DFT results

compound, space group, system, method, remark, result, observed
La2MoO6, P21/c, -, r²SCAN, -, ε(0) 26.8, -
Sr3LaPt8, R3m, -, r²SCAN, -, imaginary part of the interband dielectric function at 0.5 eV 39; imaginary part of the interband dielectric function at 0.75 eV 24; imaginary part of the interband dielectric function at 1 eV 28; imaginary part of the interband dielectric function at 1.25 eV 24; imaginary part of the interband dielectric function at 1.5 eV 29; imaginary part of the interband dielectric function at 2 eV 21, -
BaLu2O4, "Fd-3m, #227", at 600 K, r²SCAN, -, third-order force as a percentage of the second-order force for classical thermal displacements 22; percentage share of four-phonon interactions in the scattering of heat-conducting phonons 6; percentage contribution of tunneling to thermal conductivity 14, -
K5Y2Si4O13F, "P2_1/m, #11", "Zr_{Y}, site 2e at 0.83 0.25 0.61", HSE06, further charges may be stable, (+1/0) defect level above the top of the valence band 5.38 eV; (+1/0) defect level below the bottom of the conduction band 0.79 eV, -
V in Al at 650 K, -, -, r²SCAN, -, excess volume per solute atom -3.06 Å³, -
tungsten diarsenide, "Cmc2_1, #36", -, HSE06, -, theoretical energy band gap 0.00 eV, -
Rb2CdSnO4, I-4, -, r2SCAN shifted to the HSE06 gap, -, refractive index extrapolated to infinite wavelength 1.79; high-frequency dielectric constant 3.19; n at 589 nm 1.84; long-wavelength Δn 0.044; birefringence at 589 nm 0.039; Abbe coefficient 18, -
GdFe4B, P6/mmm, -, r²SCAN, -, CIELAB lightness 79; CIELAB a* 1; b* 2; CIELAB chroma 3, -
LaNi2PN, "Cmcm, #63", -, r²SCAN, -, partial DOS of La 5d states at E_F per eV and La atom 0.17; partial DOS of La 4f states at E_F per eV and La atom 0.11; partial DOS of Ni 3d states at E_F per eV and Ni atom 0.84; partial DOS of P 3p states at E_F per eV and P atom 0.45; partial DOS of N 2p states at E_F per eV and N atom 0.53, -
Ima2 Sr2In2O5(100) on Fm-3m NiO(100), -, -, r2SCAN+rVV10, -, minimum distance across the interface d_min 1.94 angstrom, -
Sc3Ga5O12, "Pm, #6", temperature: 300, r²SCAN, -, r2SCAN BTE lattice thermal conductivity along c at 300 K 10.64 W m-1 K-1, -
BaCu4Sb2, R-3m, -, r²SCAN, -, reflectivity for light of wavelength 450 nm 46 %; reflectivity for light of wavelength 550 nm 46 %; reflectivity for light of wavelength 633 nm 44 %; reflectivity for light of wavelength 650 nm 44 %, -
Ag2CdGeS4, "I-4, #82", +2.25% biaxial strain in the (001) plane, HSE06, -, cell length a 5.950 angstrom; c-axis lattice parameter 10.66 angstrom; theoretical density 4.653 g/cc; average nearest-neighbor distance ⟨d_NN⟩ 2.367 angstrom; shortest center-to-vertex distance in the Ag coordination polyhedron 2.565 angstrom; longest Ag bond length in the first coordination shell 2.650 angstrom, "unstrained Ag2CdGeS4 (orthorhombic, Pmn2_1, Pmn21): density = 4.8334 g/cm³ (X-ray density)"
Li6YLuP4, C2/m, -, PET-OMAD-S (machine-learned potential), -, formation energy per atom -1.00 eV/atom, -
NiRhCu2, "P4mm, #99", -, r²SCAN, -, bare Drude plasma energy 5.68 eV; minimum unscreened plasma energy over polarizations 5.37 eV; Q_LSP (−ε′/ε″) at 633 nm 0.73; solar absorptance of an opaque sample 27 %; light transmittance τ_v of a 10 nm layer 20 %; energy width ΔE of the hyperbolic window 0.00 eV, -
SrCu(SeO3)2, "C2/c, #15", at 600 K, r²SCAN, -, median speed of the phonons responsible for heat conduction along the hardest heat-flow direction 1.3 km s⁻¹; median phonon scattering time for heat-carrying modes in the direction of poorest heat conduction 4.0 ps, -